DFT results

compound & space group & theory & result \\
\hline
Ni$_2$Zn$_2$Ge & P$\bar{3}$m1 & r²SCAN & cell volume V (5 atoms) 67.25 Å³; volume per atom 13.45 Å³ \\
YBiGa$_2$O$_6$ & R3 & BLYP & cell volume V (hexagonal axes, Z = 3) 388.1 Å³; volume per atom 12.94 Å³ \\
Y$_2$Pd$_6$B & R$\bar{3}$m & r²SCAN & cell volume V (hexagonal axes) 436.9 Å³; number of formula units Z 3 \\
Ti$_3$C$_2$Si & P6$_3$/mmc & r²SCAN & cell volume V (12 atoms) 144.1 Å³ \\
Y5Ti3N8 & R-3m & SevenNet-0 (machine-learned potential) & cell volume V (hexagonal axes) 607.0 Å³; number of formula units Z 3 \\
Ta$_2$NbWO$_8$ & Imm2 & PET-MAD-S 1.6 (machine-learned potential) & cell volume V (Z = 2) 278.8 Å³; volume per atom 11.62 Å³ \\
Ti$_3$W$_5$ & Cmmm & HISS & cell volume V (Z = 2) 251.6 Å³ \\
TiGe$_3$ & C2/c & r²SCAN & cell volume V (Z = 32) 2388 Å³ \\
CSi$_3$O$_8$ & Fmm2 & MACE-MPA-0 (machine-learned potential) & cell volume V 753.8 Å³; number of formula units Z 4 \\
RaBaPd & P213 & r2SCAN+rVV10 & cell volume V (12 atoms) 502.8 Å³ \\
Cu$_6$GeSi & P4/mmm & r²SCAN & cell volume V 96.08 Å³; number of atoms in the cell 8; volume per atom 12.01 Å³ \\
Ta$_2$Pt$_2$GaAl & Cmcm & HSE06 & cell volume V 372.7 Å³; number of formula units Z 4 \\
CsTaMoReTe$_3$ & P2$_1$/m & r²SCAN & cell volume V (Z = 2) 429.1 Å³; volume per atom 30.65 Å³ \\
α-CsReO$_4$ & - & MACE-MPA-0 (machine-learned potential) & cell volume V 577.6 Å³; number of formula units Z 4; volume per atom 24.07 Å³ \\
K$_3$Ta$_3$O$_6$(BO$_3$)$_2$ & P$\bar{6}$2m & r²SCAN & cell volume V 262.0 Å³; number of atoms in the cell 20; volume per atom 13.10 Å³ \\
CTiO$_4$ & Pmn2$_1$ & SevenNet-l3i5 (machine-learned potential) & cell volume V 163.6 Å³; number of atoms in the cell 12; volume per atom 13.64 Å³ \\